DFT results

Mo2Ta2Se5Te3 [P1], neutral molybdenum vacancy (site 1 of 2), supercell of 24 atoms
functional: TM
density of states within about 0.4 eV of the Fermi energy: 0.569 states/eV per atom

Pb4SO7 [R3]
functional: MS2
remark: doubtful: the average over energy may be far from the value at the Fermi level itself, and can even change the other way
density of states within about 0.4 eV of the Fermi energy: 0.465 states/eV per atom

PtNiSrGe [P2/m], (1+1) SL
functional: TPSS
density of states within about 0.4 eV of the Fermi energy: 0.514 states/eV per atom

Zr4SiC2 [P21/m], neutral silicon-on-carbon antisite, supercell of 28 atoms
functional: r2SCAN+D3(BJ)-ATM
density of states within about 0.4 eV of the Fermi energy: 0.441 states/eV per atom

AlMo2TiC2 [P63/mmc], vanadium substitutional on molybdenum, 6.25% V-doped
functional: PBEsol
remark: doubtful: the average over energy may be far from the value at the Fermi level itself, and can even change the other way
density of states within about 0.4 eV of the Fermi energy: 0.441 states/eV per atom

TaMo2TiS8 [P-6m2], [1-100] axis strained uniaxially by +1.6%
functional: TPSS
density of states within about 0.4 eV of the Fermi energy: 0.313 states/eV per atom

Y5P [R-3m]
functional: PBEsol
density of states within about 0.4 eV of the Fermi energy: 1.242 states/eV per atom

TiNb2Pb3O9 [P-3m1]
functional: r2SCAN
density of states within about 0.4 eV of the Fermi energy: 0.307 states/eV per atom
arithmetic mean of the Voigt and Reuss shear moduli: 62.47 GPa
modulus of elasticity (Hill average): 168.7 GPa
single-crystal elastic constant C11: 267.2 GPa
single-crystal elastic constant C12: 143.2 GPa
single-crystal elastic constant C13: 155.7 GPa

Ru3NbO8 [C2/m]
functional: PBEsol
density of states within about 0.4 eV of the Fermi energy: 0.709 states/eV per atom

Cu2AgNi [P4/mmm], iron substitutional on nickel, 1 of 8 replaced
functional: r2SCAN+rVV10
density of states within about 0.4 eV of the Fermi energy: 0.561 states/eV per atom
spin polarization ratio near the Fermi energy: -26.15 %
total magnetization of the cell: 4.446 μB
maximum spin magnetic moment on a single atom: 3.240 μB

1T-platinum diselenide [P-3m1], ruthenium substitutional on platinum, 1 of 9 replaced
functional: r2SCAN
density of states within about 0.4 eV of the Fermi energy: 0.281 states/eV per atom

Pd2Ge [P31m]
functional: LDA
density of states within about 0.4 eV of the Fermi energy: 0.255 states/eV per atom